Simulation summary

ZrAu3 [Pmmn], -3% biaxial strain in the (010) plane; EAM (force field) (remark: doubtful: it relaxed to a cell whose proportions differ from the given one's by over 8%); atomic volume 19.1 Å³ per atom
Pb3Zn4S5Se2 [R3m]; WC; theoretical minimum direct energy gap 0.660 eV
As1 Ir1 Sc1 [P-62m, hexagonal]; r2SCAN; maximum ρλ over the transport axes 46.8 ×10⁻¹⁶ Ω m²
Au1 Ca2 In2 Pd3 [P3m1, trigonal]; r2SCAN; hyperbolic bandwidth 0.00 eV; interband ε_2 averaged over 800–2500 nm 29
Au3 Ga4 Li1 S8 [Pmc2_1, orthorhombic]; r²SCANh; atomic volume 22.0 Å³ per atom
wurtzite BeO [P63mc], F on O's site next to F on O's site; r2SCAN (remark: F_O–F_O(-3) may not be converged); association energy (F_O^{2-} + F_O^{-} -> (F_O–F_O)^{3-}, positive = bound) 1.57 eV
Bi4 Sn1 Te7 [P-3m1, trigonal]; r²SCAN+rVV10; lattice thermal conductivity along the most conductive direction at 300 K (BTE, r2SCAN) 1.66 W/(m·K)
Zr2RhGe2 [P4/mbm]; r2SCAN; atomic volume 17.5 Å³ per atom
Cu1 O1 Se1 Y1 [P4/nmm, tetragonal]; r2SCAN; phonon cutoff frequency 600 1/cm; maximum longitudinal phonon frequency at the Gamma point 581 1/cm; phonon band centre 210 1/cm; Θ_D from the first moment of the phonon DOS 403 K; largest phonon DOS gap 73 1/cm; zero-point vibrational energy 39.1 meV/atom
NdCrO4 [I41/amd]; r²SCAN+U; ΔE_f -2.75 eV atom⁻¹
Al2 Au4 Mg1 Mn1 [R-3m, rhombohedral]; r2SCAN; density of states at the Fermi level with spin-orbit coupling 0.26 per eV per atom
monoclinic zirconia [P2_1/c, monoclinic], defect pair of a silicon-on-zirconium substitution and a silicon-on-zirconium substitution (Si_Zr–Si_Zr); r2SCAN (remark: a level of Si_Zr–Si_Zr may be missing); association energy (Si_Zr^{0} + Si_Zr^{+} -> (Si_Zr–Si_Zr)^{+}, positive = bound) 1.05 eV; association energy (Si_Zr^{0} + Si_Zr^{0} -> (Si_Zr–Si_Zr)^{0}, positive = bound) 0.88 eV
ordered MgSe0.2S0.8 [R-3m, rhombohedral]; r2SCAN; theoretical smallest valence-to-conduction band separation at the same k-point 3.64 eV
Sc3GaTe6 [Cmc21], Te vacancy, site 8b at 0.16 0.04 0.3; DD-RSH-CAM (remark: further charges may be stable); (2+/+) level relative to the valence band maximum 0.94 eV; (2+/+) level's depth below the conduction band minimum 0.11 eV; (+/0) level relative to the valence band maximum 1.02 eV; donor ionization energy (+/0) 0.03 eV
Hf1 In1 Zn1 Zr1 [I4/mmm, tetragonal]; LDA (remark: doubtful: it includes the strain energy of another functional's geometry); formation energy referenced to the P4/mmm phases of Zr2ZnIn and Hf2ZnIn -2.771 meV/atom
Ca3GaN3 [P63/m], at 300 K; r2SCAN; a-axis κ_ph within one 100 nm crystallite 4.2 W/(m·K); κ_L ∥ b (within one 100 nm grain) 4.2 W/(m·K); lattice thermal conductivity along the c axis within a single 100 nm grain 5.0 W/(m·K)